Computed values

| formula | space group | method | result |
|---|---|---|---|
| In3AuSb4 | I-42m | GGA-PBEsol | unit cell volume (Z = 2) 529.0 Å³ |
| Rh3CuTi4 | P4/mmm | GGA-PBEsol | unit cell volume (Z = 1) 114.7 Å³; volume per atom 14.34 Å³ |
| Na2Sc2ThTe6 | C2/m | r2SCAN+rVV10 | unit-cell volume (22 atoms) 707.7 Å³ |
| LiLa3Ag4 | Im-3m | PW91 | conventional cell volume (Z = 2) 406.9 Å³ |
| CoPtNiAl | Pmmm | GGA-PBEsol | unit cell volume 48.84 Å³; number of atoms in the cell 4 |
| Sc3LiIn3Si2 | P-62m | BEEF-vdW | unit cell volume 176.7 Å³; number of atoms in the cell 9; volume per atom 19.64 Å³ |
| GaAl5 | P-6m2 | GGA-PBEsol | unit cell volume (6 atoms) 98.98 Å³ |
| GaAlAs2 | Cm | SevenNet-0 (machine-learned potential) | unit cell volume 379.3 Å³; number of atoms in the cell 16 |
| Li3AuO2 | P42/mnm | r²SCAN | volume of the unit cell 286.3 Å³; number of formula units Z 4 |
| Cs3Ag2MnCl8 | P-3m1 | r2SCAN+U+rVV10 | unit cell volume 426.6 Å³; number of formula units Z 1 |
| GeSb2S2Te2 | R-3m | rev-vdW-DF2 | cell volume (hexagonal axes, Z = 3) 542.1 Å³ |
| Lu2SiSe | R-3m | r2SCAN-L | cell volume V (hexagonal axes) 276.7 Å³; number of atoms in the cell 12 |
| Li2NdTe2 | P-3m1 | r²SCAN | unit cell volume 132.8 Å³; number of atoms in the cell 5 |
| Sc2Mg3Cu2 | Cmmm | r²SCAN | conventional cell volume (14 atoms) 275.7 Å³; volume per atom 19.69 Å³ |
| Nb2CAs MAX phase | - | BLYP | cell volume 120.8 Å³; number of atoms in the cell 8; volume per atom 15.10 Å³ |
| Fe2Se3 | C2/c | r²SCAN | volume of the conventional unit cell 506.6 Å³; number of atoms in the cell 20 |
| CoReS4 | Cmmm | PET-OMAD-S (machine-learned potential) | unit-cell volume (Z = 2) 193.6 Å³ |
| MgCu3Al4Sn | I-4m2 | r²SCAN | volume of the unit cell (Z = 2) 306.5 Å³ |
| Li2Cd2O3 | C2/m | r²SCAN | conventional cell volume (Z = 2) 165.1 Å³ |
| Li2Ti2Pt2AlGa | P4mm | PET-OMAD-S (machine-learned potential) | volume of the conventional unit cell (8 atoms) 117.8 Å³; volume per atom 14.73 Å³ |
| Zr2IBr3 | P-6m2 | r2SCAN+rVV10 | unit-cell volume (12 atoms) 316.3 Å³ |
| manganese monosulfide | P6_3/mmc | r²SCAN | unit-cell volume 68.12 Å³; number of atoms in the cell 4 |
| Fe3PtNi3 | R3m | PET-OMat-S (machine-learned potential) | volume of the unit cell (hexagonal axes, Z = 3) 254.8 Å³; volume per atom 12.13 Å³ |
| Fe2CoPd | P4/mmm | GGA-PBE | unit cell volume 50.75 Å³; number of atoms in the cell 4 |
| MnAuNiGe | F-43m | GGA-PBEsol | volume of the conventional unit cell 226.2 Å³; number of formula units Z 4; volume per atom 14.13 Å³ |
| SrAgI6 | P-1 | PET-OMAD-S (machine-learned potential) | unit-cell volume 333.8 Å³; number of formula units Z 1 |
| Ba2IrO3 | Immm | r²SCAN | cell volume V (Z = 2) 209.4 Å³ |
| Ti2CrB2 | P4/mbm | PET-OMat-S (machine-learned potential) | volume of the unit cell (10 atoms) 107.2 Å³ |
| Pa2GeSe | I4_1/amd | r2SCAN+rVV10 | conventional cell volume (Z = 4) 384.8 Å³; volume per atom 24.05 Å³ |
| SiGeBi2Te6 | P31m | rev-vdW-DF2 | unit cell volume 338.3 Å³; number of formula units Z 1 |
| GaAlN2 | Cm | r²SCAN | unit cell volume 261.7 Å³; number of formula units Z 6 |
| BaRhSi3 | Fmm2 | r²SCAN | unit-cell volume 387.7 Å³; number of atoms in the cell 20; volume per atom 19.39 Å³ |